Calculated properties

| Crystal | Symmetry | System | Functional | Result |
|---|---|---|---|---|
| Al4Ni2TaTi | Pmm2 | -3% uniaxial strain along [001], other dimensions held | optPBE-vdW | density of states within about 0.2 eV of the Fermi level 0.718 states/eV per atom; energy relative to the unstrained cell 9.866 meV/atom; uniaxial stress, positive in tension -7.322 GPa |
| Au5VAs | P4/mmm | on the lattice of VPd5As | DFT (LDA) | density of states within about 0.2 eV of the Fermi level 0.740 states/eV per atom; spin polarisation near the Fermi level 29.92 %; largest spin moment on one atom 1.833 μB; magnetocrystalline anisotropy (positive for an easy axis) 0.184 meV/atom; magnetocrystalline anisotropy per volume (positive for an easy axis) 2.008 MJ/m³; orbital moment of the most magnetic element 0.064 μB |
| Ni2Lu | Fd-3m | on the lattice of ScNi2 | DFT-HSE06 | density of states within about 0.2 eV of the Fermi level 0.346 states/eV per atom; spin polarisation near the Fermi level -19.13 %; largest spin moment on one atom 0.097 μB |
| NbCo4Ti5 | P4/mmm | - | OFR2 | density of states within about 0.2 eV of the Fermi level 0.759 states/eV per atom; spin polarisation near the Fermi level 36.18 %; largest spin moment on one atom 1.112 μB |
| AlAgZr2 | I4/mmm | on the lattice of Zr2ZnAl | DFT-PBEsol | density of states within about 0.2 eV of the Fermi level 0.854 states/eV per atom; mean Fermi velocity 4.245 10⁵ m/s; Drude plasma energy (mean over directions) 5.072 eV; Drude plasma energy (in the basal plane) 5.532 eV; Drude plasma energy (along c) 3.995 eV; resistivity times mean free path, ρλ (mean over directions) 9.535 10⁻¹⁶ Ω m² |
| CoZn8 | P-62m | - | DFT-PBEsol | density of states within about 0.2 eV of the Fermi level 0.415 states/eV per atom; spin polarisation near the Fermi level -40.35 %; largest spin moment on one atom 0.377 μB |
| Mo6TaTi | Amm2 | - | DFT-PBEsol | density of states within about 0.2 eV of the Fermi level 0.523 states/eV per atom; shear modulus (Hill average) 96.76 GPa; Young's modulus (Hill average) 257.1 GPa; Poisson's ratio (Hill average) 0.329; longitudinal speed of sound in a polycrystal 5.938 km/s; transverse speed of sound in a polycrystal 2.999 km/s |
| Pd3Se2 (0001) surface | R32 | 7.8 Å film | DFT-PBEsol | density of states within about 0.2 eV of the Fermi level 0.961 states/eV per atom |
| NbNa2Br4I2 | I4/mmm | - | SOGGA | density of states within about 0.2 eV of the Fermi level 0.798 states/eV per atom |
| Pd2BaSi | P6_3/mmc | on the lattice of BaCu2Si | TM | density of states within about 0.2 eV of the Fermi level 0.615 states/eV per atom |
| half-Heusler BiNiEr | - | - | DFT-r2SCAN | density of states within about 0.2 eV of the Fermi level 2.241 states/eV per atom; mean Fermi velocity 0.225 10⁵ m/s; spin polarisation near the Fermi level -98.29 %; largest spin moment on one atom 2.919 μB |
| Ta4VC2N3 | P3m1 | - | rSCAN | density of states within about 0.2 eV of the Fermi level 0.471 states/eV per atom |